Compound & Symmetry & Functional & Result \\
\hline
Sc$_3$InYN$_5$ & Imm2 & PBE0 & volume of the conventional unit cell (Z = 2) 244.0 Å³; volume per atom 12.20 Å³ \\
ZnNi$_5$ & P$\bar{6}$2m & DFT-r2SCAN & volume of the conventional unit cell 65.09 Å³; number of atoms in the cell 6 \\
Li$_4$MoCrO$_8$ & Amm2 & MACE-MPA-0 (machine-learned potential) & volume of the conventional unit cell 334.0 Å³; number of atoms in the cell 28 \\
La$_2$SbSe & Fd$\bar{3}$m & DFT-PBEsol & volume of the conventional unit cell 1945 Å³; number of formula units Z 16 \\
Ca$_3$UHf$_2$N$_6$ & C2/m & DFT-r2SCAN & volume of the conventional unit cell 325.4 Å³; number of atoms in the cell 24 \\
Zr$_2$TiHfN$_4$ & P3m1 & vdW-DF3-opt2 & volume of the conventional unit cell 90.00 Å³; number of formula units Z 1; volume per atom 11.25 Å³ \\
VPd$_3$S & Cc & DFT-r2SCAN & volume of the conventional unit cell 297.6 Å³; number of formula units Z 4 \\
Ce$_4$ZnSe$_3$ & Pm$\bar{3}$m & r2SCAN+rVV10 & volume of the conventional unit cell (Z = 1) 219.2 Å³ \\
ZrTiNbN$_3$ & P3m1 & DFT-PBEsol & volume of the conventional unit cell 63.08 Å³; number of atoms in the cell 6 \\
LuPaIr$_2$ & Pmc2$_1$ & DFT-r2SCAN & volume of the conventional unit cell (Z = 2) 163.1 Å³ \\
BaPr$_2$CuO$_5$ & P4/mbm & DFT-r2SCAN & volume of the conventional unit cell 268.6 Å³; number of atoms in the cell 18 \\
Li$_6$BeSi$_2$ & P$\bar{6}$m2 & DFT-r2SCAN & volume of the conventional unit cell 120.6 Å³; number of formula units Z 1; volume per atom 13.40 Å³ \\
BaAuGaSn$_2$ & I4mm & DFT-HSE06 & volume of the conventional unit cell 262.1 Å³; number of formula units Z 2 \\
LiCu2Si & Fm-3m & DFT-r2SCAN & volume of the conventional unit cell 185.4 Å³; number of formula units Z 4 \\
Sr8La & I4/mmm & DFT-r2SCAN & volume of the conventional unit cell (Z = 2) 979.2 Å³ \\
Al$_8$CO$_4$N$_4$ & P1 & DFT-r2SCAN & volume of the conventional unit cell (Z = 1) 189.9 Å³ \\